Simulation summary

Ag2ZnPbTe4 [I-42m] / SevenNet-l3i5 (machine-learned potential) / bulk modulus 30 GPa
Mg2Pt3Si [R-3m, No. 166] / r2SCAN meta-GGA / bulk modulus 167 GPa
Ta4Ru5 [I4/mmm, No. 139] / PET-OMat-S (machine-learned potential) / bulk modulus 234 GPa
Hg3Zn5S7Se [P3m1] / DFT (PBEsol) / bulk modulus 68 GPa
HfNb5Au2 [P-4m2, No. 115] / PET-OMAD-S (machine-learned potential) / bulk modulus 169 GPa
LaY4Cu [P4/mmm, No. 123] / SevenNet-0 (machine-learned potential) / bulk modulus 42 GPa
Sc3NiIr2 [Cmmm] / r2SCAN meta-GGA / bulk modulus 155 GPa
YMg2Rh [Cmcm, No. 63] / r2SCAN meta-GGA / bulk modulus 68 GPa
MgPtAs [F-43m, No. 216] / PET-OMat-S (machine-learned potential) / bulk modulus 93 GPa
LaTaNbGe2 [I-4m2] / r2SCAN meta-GGA / bulk modulus 122 GPa
Nb2Ir2GaBi [I-42d, No. 122], with the lattice vectors of Nb2Co2GaBi / HSE12s / bulk modulus 358 GPa
Cs3TaSe3Te [Cmc21, No. 36] / PET-OMat-S (machine-learned potential) / bulk modulus 11 GPa
CrSbO4 [Cmmm, No. 65] / r2SCAN+U / bulk modulus 222 GPa
CaCo2P2 [I4/mmm, No. 139] / r2SCAN meta-GGA / bulk modulus 100 GPa
AlCrRh4Ga2 [P4/mmm, No. 123] / r2SCAN meta-GGA / bulk modulus 208 GPa
Ba7Nb3O15 [P1] / r2SCAN meta-GGA / bulk modulus 77 GPa